DFT results

Crystal, Symmetry, Functional, Result
SrPbCdO2Cl2, Cm, DFT (PBEsol), unit cell volume 294.7 Å³; number of atoms in the cell 14
C15H5BBr2Cl4F2N2O, P-1, r²SCAN+rVV10, cell volume 883.8 Å³; number of formula units Z 2; volume per atom 13.81 Å³
SrScTl2, Fm-3m, r2SCAN meta-GGA, cell volume (Z = 4) 446.6 Å³
Ca2MnF6, P-3m1, r²SCAN+U, unit cell volume 115.0 Å³; number of atoms in the cell 9
Ti3PtSi4, Pm, DFT (PBE), volume of the conventional unit cell (Z = 1) 119.4 Å³; volume per atom 14.93 Å³
AlCoNiCu, Pmmm, DFT (PBEsol), cell volume V (4 atoms) 44.48 Å³
Rb6CoGe2O8, P-1, PBE+U, cell volume V 360.2 Å³; number of atoms in the cell 17
Nb4Mo3Ir, Pmmm, HSE06 hybrid DFT, volume of the unit cell (8 atoms) 130.5 Å³; volume per atom 16.31 Å³
FePtNi3, Imm2, PET-OMat-S (machine-learned potential), unit cell volume 120.6 Å³; number of atoms in the cell 10; volume per atom 12.06 Å³
HgMg3S2Te2, P3m1, DFT-LDA, unit-cell volume 217.8 Å³; number of atoms in the cell 8; volume per atom 27.23 Å³
TiMnIrPt, Pmmm, MACE-MPA-0 (machine-learned potential), cell volume V 58.71 Å³; number of atoms in the cell 4
Ta2CoNi3, R-3m, r2SCAN meta-GGA, cell volume V (hexagonal axes) 225.6 Å³; number of formula units Z 3
ordered AlAs0.5Sb0.5, P3m1, DFT (PBEsol), unit cell volume 104.0 Å³; number of atoms in the cell 4
Ni5Al6, Immm, BEEF-vdW, unit cell volume (Z = 2) 285.0 Å³
MgRh2Si, Fm-3m, MACE-MPA-0 (machine-learned potential), unit cell volume 216.8 Å³; number of atoms in the cell 16; volume per atom 13.55 Å³
IrRhPt10, I4/mmm, SG4, unit cell volume 354.3 Å³; number of atoms in the cell 24; volume per atom 14.76 Å³
ordered CaMg0.5Cd0.5, Fm-3m, DFT (PBE), volume of the conventional unit cell 473.9 Å³; number of atoms in the cell 16
RbKZnTe, F-43m, HSE06 hybrid DFT, cell volume (16 atoms) 611.9 Å³
Cu3Fe4CmO12, Im-3, r²SCAN+U, volume of the unit cell 405.2 Å³; number of atoms in the cell 40
ZnBe2Mn2S5, P3m1, r²SCAN+rVV10, volume of the conventional unit cell (Z = 1) 178.3 Å³
SrPd2ZnAl, I-4m2, PET-OMat-S (machine-learned potential), conventional cell volume (10 atoms) 205.2 Å³; volume per atom 20.52 Å³
Ta2Cu3Ni3, P-6m2, EAM (force field), conventional cell volume (Z = 1) 97.56 Å³
ZrTi3N4, I4/mmm, PET-OMAD-S (machine-learned potential), unit cell volume 320.1 Å³; number of formula units Z 4; volume per atom 10.00 Å³
BaAl2ZrO6, R32, rigid-ion Morse (force field), "volume of the unit cell (hexagonal axes, 30 atoms) 327.8 Å³"
Ti2CdC, P6_3/mmc, r2SCAN meta-GGA, unit cell volume 119.4 Å³; number of atoms in the cell 8; volume per atom 14.92 Å³
copper dialuminide, Pnma, DFT-LDA, volume of the conventional unit cell (12 atoms) 170.3 Å³; volume per atom 14.19 Å³
YAgO2, P6_3/mmc, r2SCAN meta-GGA, unit-cell volume (Z = 2) 131.9 Å³
Pt2Cu2H, Fd-3m, r2SCAN meta-GGA, unit cell volume 490.4 Å³; number of formula units Z 8
KCr3S3, P6_3/m, r2SCAN meta-GGA, cell volume (14 atoms) 290.8 Å³
CoIr7Ge8, R3, r2SCAN meta-GGA, volume of the unit cell (hexagonal axes) 686.3 Å³; number of formula units Z 3; volume per atom 14.30 Å³
WPBr, P-6m2, PBE+D3(BJ), unit cell volume 106.5 Å³; number of formula units Z 2
BaSrF2Cl2, Imma, PBE+D3, volume of the conventional unit cell 527.0 Å³; number of atoms in the cell 24; volume per atom 21.96 Å³